DFT results

With HISS, we obtain for a Ba₂MgP₂(100) slab (Cmc2₁) (8.9 Å thin film) an E_vac − E_VBM of 3.61 eV.
With PBEsol, we obtain for the (11-20) surface of Cd2SnS2Se (P3m1) (9.9 Å film) an E_vac − E_VBM of 4.59 eV.
With r²SCAN, we obtain for an Ag₂CuPS₄(001) slab (I-4) (top layer Cu (out of AgCu), then 2 S, from the bulk band edges) an E_vac − E_VBM of 5.34 eV.
Calculations on a GdO₉Ta₃(001) slab (C2/m) (top layer Gd, then 2 O, from the bulk band edges) with HSE06 yield an E_vac − E_VBM of 6.67 eV.
Calculations on the (0001) surface of BaMg2P2 (P-3m1) (ending in half a plane of Ba over P, from the bulk band edges) with r2SCAN+rVV10 (remark: The ionisation energy lies outside the usual range, so it may be wrong) yield an E_vac − E_VBM of 1.62 eV.
Calculations on an Ag₂In₂S₃Te(001) slab (C2) (top layer S, then In, from the bulk band edges) with HSE06 yield an E_vac − E_VBM of 6.35 eV.
Calculations on a BiNbO₆Re(110) slab (P2₁/c) with r²SCAN yield an E_vac − E_VBM of 4.35 eV.
With r²SCAN, we obtain for a Be₇C₂N₂(012) slab (Pmma) an E_vac − E_VBM of 3.94 eV.
Calculations on a Ba₂F₆OTi(010) slab (Cc) (top layer F, then BaF, from the bulk band edges) with r²SCAN yield an E_vac − E_VBM of 7.67 eV.
Calculations on the (110) surface of MgZnSe2 (Pmn21) (ending in MgZnSe2 over MgZnSe2, from the bulk band edges) with HSE06 yield an E_vac − E_VBM of 6.58 eV.
Calculations on an AsBePSn(20-1) slab (Cc) (top layer As, then Be, from the bulk band edges) with r²SCAN yield an E_vac − E_VBM of 5.04 eV.
With HSE06, we obtain for an As₇BiGa₈(100) slab (F-43m) (top layer half a layer of Ga, then BiAs₃, 4 Ga and 4 As, from the bulk band edges) an E_vac − E_VBM of 4.28 eV.
Calculations on an In₂N₃Sc(010) slab (Immm) (11.6 Å thin film) with SCAN+rVV10 yield an E_vac − E_VBM of 4.32 eV.
Calculations on a MnSn₄Te₅(110) slab (I4) (top layer Te, then Sn, from the bulk band edges) with HSE06 yield an E_vac − E_VBM of 4.25 eV.
Calculations on the (11-20) surface of Na2UF6 (P-3) (ending in half a plane of F over half a plane of F and F, from the bulk band edges) with HSE06 yield an E_vac − E_VBM of 7.10 eV.
Calculations on a CdC₆O₄Cl₂·3H₂O(010) slab (C2/c) (top layer 2 H, then half a layer of O₄H₄ and 2 Cl, from the bulk band edges) with HSE06 yield an E_vac − E_VBM of 5.92 eV.
With HSE06, we obtain for the (001) surface of strontium monofluorophosphate (SrPO₃F) (P2₁/c) (top layer O, then OF, from the bulk band edges) an E_vac − E_VBM of 8.41 eV.
Calculations on a sheet of alpha-zirconium nitride chloride (3L) with LDA yield an E_vac − E_VBM of 6.74 eV.
Calculations on a CaNi₄O₈(01-12) slab (R-3m) (top layer 2 O, then CaNi₂, from the bulk band edges) with HSE06 yield an E_vac − E_VBM of 5.97 eV.
With r2SCAN+rVV10, we obtain for a Ge₃SnTe₄(100) slab (Pmn2₁) (top layer Ge₂Te₂, then SnGeTe₂, from the bulk band edges) an E_vac − E_VBM of 4.49 eV.
Calculations on a sheet of arsenic triselenide (As₂Se₃) (P-3m1) (1-layer) with LDA yield an E_vac − E_VBM of 5.46 eV.
Calculations on a Cd₃Se₄TeZn₂(010) slab (Imm2) (top layer CdTe, then CdSe, from the bulk band edges) with r2SCAN+rVV10 yield an E_vac − E_VBM of 5.24 eV.
Calculations on a GaNiTa(100) slab (F-43m) (top layer Ni, then TaGa, from the bulk band edges) with r²SCAN yield an E_vac − E_VBM of 4.88 eV.
Calculations on a NaO₄S(001) slab (P-1) (11.5 Å thin film) with LDA yield an E_vac − E_VBM of 7.17 eV.